La5In2Bi2 (Cmce, no. 64) / r2SCAN+rVV10 / energy above hull 0.0 meV/atom / cohesive energy 4.40 eV/atom / states at Fermi level 0.70 per eV per atom / unenhanced Sommerfeld coefficient 14.94 mJ/(mol K²) / density 7.24 g/cm³ / formation energy with spin-orbit coupling -0.892 eV/atom
MnGaSn (I4mm, no. 107) / PBEsol+DMFT (remark: not the ground state) / electronic heat capacity coefficient γ 16.590 mJ/(mol K²)
GdNiSb2 (P4/nmm) / r2SCAN meta-GGA / energy above hull 54 meV/atom / cohesive energy 4.19 eV/atom / states at Fermi level 0.55 per eV per atom / unenhanced Sommerfeld coefficient 5.20 mJ/(mol K²) / density 8.45 g/cm³ / formation energy with spin-orbit coupling -0.748 eV/atom
amorphous Al80Li20 oxide / r2SCAN+rVV10 (remark: a learned potential made the glass) / vibrational entropy at 300 K 1.62 k_B per atom / zero-point energy 89.2 meV/atom
Ti5Zn2Al (I4/mmm) / r2SCAN meta-GGA / energy above hull 13 meV/atom / cohesive energy 4.01 eV/atom / states at Fermi level 0.63 per eV per atom / unenhanced Sommerfeld coefficient 11.92 mJ/(mol K²) / density 5.13 g/cm³
NiAlAsSe (P-3m1, no. 164) / PET-MAD, harmonic, at constant volume, on a structure that the potential relaxed and DFT didn't / harmonic heat capacity at 298 K by a learned potential 91.2 J/(mol K)
Ba2Mg(BO3)2 (R-3m, no. 166) / a learned potential, harmonic, on a structure that the potential relaxed and DFT didn't / ratio of the lowest phonon gap's upper edge to its lower (1 if there is no gap) by a learned potential 1.3 / zero-point energy by a learned potential 86.6 meV per atom / vibrational entropy at 298 K by a learned potential 209 J/(mol K)
(100)-oriented Co4Cu surface (I4/m, no. 87), 8.2 Å slab / PBEsol+DMFT / electronic heat capacity coefficient γ 130.30 mJ/(mol K²)